Calculated properties

Zr5Te4 (I4/m, no. 87), Bi_Zr defect (12-fold site), 1/15 substitution | DFT (PBEsol) | electronic density of states near the Fermi level (within about 0.4 eV): 0.566 states/eV per atom